{"formula": "Zn2MnTa2O8", "sg": "C2/c", "case": "(100) surface, ending in Zn over O, from the bulk band edges", "xc": "HSE06", "CBM depth below vacuum [eV]": 1.32}
{"formula": "RbGeO6I(11-20) slab", "sg": "P312", "case": "film thickness 10.1 Å", "xc": "r²SCAN+D3(BJ)", "CBM depth below vacuum [eV]": 4.85}
{"formula": "Bi3AuO6(110) slab", "sg": "P2/m", "case": "O termination above O and O, from the bulk band edges", "xc": "HSE06", "CBM depth below vacuum [eV]": 3.74}
{"formula": "Ca3Al2As4(001) slab", "sg": "C2/c", "case": "a half-occupied layer of Ca termination above Al, from the bulk band edges", "xc": "HSE06", "CBM depth below vacuum [eV]": 2.23}
{"formula": "YSc3(BO3)4", "sg": "P-1", "case": "(11-2) surface, ending in 4 O over YSc3B4O4, from the bulk band edges", "xc": "HSE06", "CBM depth below vacuum [eV]": 1.91}
{"formula": "tin monoxide", "sg": "Pca21", "case": "two-dimensional crystal, 1-layer-thick film", "xc": "HISS", "CBM depth below vacuum [eV]": 2.41, "experimental value": "SnO (P4/nmm): surface electron affinity = 3.8 eV (printed film about 4 nm thick, UPS)"}
{"formula": "tetragonal strontium hafnate(001) slab", "sg": "I4/mcm", "case": "HfO2 termination above SrO, from the bulk band edges", "xc": "r2SCAN", "CBM depth below vacuum [eV]": 1.02}
{"formula": "BaCa2Se3", "sg": "P-3m1", "case": "(10-10) surface, ending in Se (out of CaSe) over Ca (out of CaSe) and BaSe, from the bulk band edges", "xc": "r²SCAN+rVV10", "CBM depth below vacuum [eV]": 4.21}